First-principles data

barium vanadium tantalum oxide (Ba2VTaO6) in P4/mmm, #123 was studied in PBEsol (remark: another spin order may be lower), where its magnetic moment equals 1.74 μB per formula unit.

the Co-Ni-Ga compound Co4NiGa5 in P4/mmm, #123 was studied in r2SCAN, where its magnetic moment equals 0.00 μB per formula unit.

tetragonal AIS was studied in HSEsol, where its magnetic moment equals 0.00 μB per formula unit.

Within r2SCAN, Fe4Ni5Pt3 in Pmmm is found to have a magnetic moment of 17.9 μB per formula unit.

Within r2SCAN, lanthanum cobalt bromide (La2Co2Br) in P-6m2, #187 (remark: the magnetic order is undecided) is found to have a magnetic moment of 2.61 μB per formula unit.

Within r2SCAN, the Na-Tm-Tl compound NaTmTl2 in P4/mmm, #123 (remark: 4f moments left out) is found to have a magnetic moment of 0.00 μB per formula unit.

sodium nitride (Na2N) in Immm, #71 was studied in rev-vdW-DF2, where its magnetic moment equals 0.00 μB per formula unit.

Within r2SCAN, GePO3N in P1 is found to have a magnetic moment of 0.00 μB per formula unit.

Within r2SCAN+rVV10, calcium rhodium antimonide (CaRhSb) in Pnma, #62 is found to have a magnetic moment of 0.00 μB per formula unit.

the Fe-Co-Pd-Ni compound FeCoPd4Ni5 in Cm, #8 was studied in PBEsol (remark: another spin order may be lower), where its magnetic moment equals 9.31 μB per formula unit.

TiNb3S4Se4 in P3m1 was studied in LDA, where its magnetic moment equals 0.00 μB per formula unit.

Within r2SCAN, the Ti-Cu-Bi compound Ti4CuBi2 in I4/mcm, #140 is found to have a magnetic moment of 4.76 μB per formula unit.